Calculated properties

## SrLaMgTaO$_{6}$ (No. 216)
r2SCAN results
calculated spin-orbit-corrected direct band-gap energy: 3.87 eV